formula & symmetry & functional & remark & result \\
\hline
Sn$_{2}$Pb & C2/m, No. 12 & r²SCAN & - & cell volume V (12 atoms) 450.6 Å³ \\
ScZnCsSe$_{3}$ & Cmcm, No. 63 & r2SCAN+rVV10 & - & unit-cell volume (24 atoms) 659.8 Å³ \\
Nb$_{2}$SnPbO$_{6}$ & P4/mmm, No. 123 & MACE-MPA-0 (machine-learned potential) & - & unit cell volume 139.4 Å³; number of formula units Z 1 \\
Pb2TeS & R-3m & r²SCAN & - & volume of the conventional unit cell (hexagonal axes) 366.1 Å³; number of formula units Z 3 \\
BiMg$_{4}$CaSrSb$_{3}$ & P3m1, No. 156 & r²SCAN & - & unit cell volume 298.3 Å³; number of atoms in the cell 10 \\
ZnTiLa$_{2}$As$_{2}$O$_{2}$ & P$\bar{4}$m2, No. 115 & PBEsol & - & volume of the unit cell 148.7 Å³; number of formula units Z 1 \\
Al$_{2}$Cu$_{3}$Pd$_{3}$ & Pmmm, No. 47 & r²SCAN & - & unit cell volume 106.1 Å³; number of formula units Z 1; volume per atom 13.26 Å³ \\
AgY$_{4}$La & P4/mmm, No. 123 & r2SCAN+SOC & - & volume of the conventional unit cell 186.1 Å³; number of formula units Z 1 \\
Li2FeF4 & Pbam & r2SCAN+U & - & cell volume (Z = 2) 149.8 Å³ \\
Ti$_{2}$WHfC$_{4}$ & R3m, No. 160 & PET-OMAD-S (machine-learned potential) & - & conventional cell volume (hexagonal axes, Z = 3) 252.4 Å³ \\
rocksalt LaN & Fm$\bar{3}$m, No. 225 & r²SCAN & - & unit cell volume (8 atoms) 148.8 Å³ \\
Ga$_{2}$Cu$_{3}$Ni$_{3}$ & Pmmm, No. 47 & r²SCAN & - & unit cell volume 92.03 Å³; number of atoms in the cell 8 \\
Pt$_{2}$NbCd & P4/mmm, No. 123 & M06-SX & - & conventional cell volume 67.08 Å³; number of atoms in the cell 4; volume per atom 16.77 Å³ \\
Ni$_{2}$GeSi & P2$_{1}$/m, No. 11 & PBE & - & cell volume V 103.8 Å³; number of formula units Z 2 \\
Ga$_{2}$In$_{4}$Sb$_{3}$As$_{3}$ & P$\bar{4}$m2, No. 115 & r²SCAN & - & unit cell volume (Z = 1) 356.9 Å³ \\
6H-ZnS & P6$_{3}$mc, No. 186 & LDA & - & volume of the unit cell (Z = 6) 224.5 Å³ \\
Bi$_{6}$Sn$_{3}$SbAs$_{2}$ & C2/m, No. 12 & vdW-DF2 & - & unit cell volume 832.4 Å³; number of atoms in the cell 24 \\
NaOsF6 & R-3m & SevenNet-l3i5 (machine-learned potential) & - & unit cell volume (hexagonal axes) 345.6 Å³; number of atoms in the cell 24; volume per atom 14.40 Å³ \\
Rb2MgCdF6 & P4/mmm & r²SCAN & - & unit-cell volume 152.2 Å³; number of formula units Z 1; volume per atom 15.22 Å³ \\
TaZr$_{2}$VSi$_{4}$ & Pmmm, No. 47 & PBEsol & - & conventional cell volume 125.7 Å³; number of formula units Z 1 \\
AlAuNb & Cmcm, No. 63 & r2SCAN+D3(BJ)-ATM & - & volume of the unit cell 198.7 Å³; number of atoms in the cell 12 \\
PtCaSiN & P4/nmm, No. 129 & PBEsol & - & volume of the conventional unit cell 125.9 Å³; number of formula units Z 2 \\
hcp Re & P6$_{3}$/mmc, No. 194 & r²SCAN & - & unit cell volume 29.36 Å³; number of atoms in the cell 2 \\
YIrC2 & Amm2 & PBE & - & cell volume V 109.1 Å³; number of atoms in the cell 8 \\
BiScS$_{3}$ & P2$_{1}$/m, No. 11 & r²SCAN & - & volume of the unit cell 259.9 Å³; number of atoms in the cell 10 \\
MnAsO$_{4}$ & Cmmm, No. 65 & r2SCAN+U & - & cell volume V 121.3 Å³; number of formula units Z 2 \\
NiCuAl2 & P4mm & BLYP & - & unit cell volume (4 atoms) 55.08 Å³; volume per atom 13.77 Å³ \\
CoScGe & Pnma, No. 62 & PBE & - & cell volume V 185.5 Å³; number of formula units Z 4 \\
NaLiHSiB3O8 & P21/c & r2SCANh & - & volume of the unit cell 587.4 Å³; number of formula units Z 4; volume per atom 9.790 Å³ \\
Y4P3Sb & Cmmm & PET-OMat-S (machine-learned potential) & - & conventional cell volume (16 atoms) 391.5 Å³; volume per atom 24.47 Å³ \\
Ge3Si2C & P3m1 & PBEsol & - & unit cell volume 107.2 Å³; number of formula units Z 1; volume per atom 17.86 Å³ \\
MnFeCoNi & I-4m2 & PBEsol & doubtful & unit cell volume (8 atoms) 84.60 Å³; volume per atom 10.58 Å³ \\